Simulation summary

| Formula | Space group | Method | Result |
|---|---|---|---|
| AgCd2InS4 | Cm | r²SCAN+rVV10 and r²SCAN | elastic constant C11 81.6 GPa; elastic constant C12 47.2 GPa; elastic constant C13 49.5 GPa; elastic constant C22 82.4 GPa; elastic constant C23 50.9 GPa; elastic constant C33 77.7 GPa |
| NbPd2Pt5 | I4/mmm | r2SCAN | elastic constant C11 298 GPa; elastic constant C12 215 GPa; elastic constant C13 202 GPa; elastic constant C33 302 GPa; elastic constant C44 104 GPa; elastic constant C66 107 GPa |